Simulation summary

compound & functional & volume of the conventional unit cell (16 atoms) [Å³] \\
\hline
MoB-type WB & PBEsol & 164.1 \\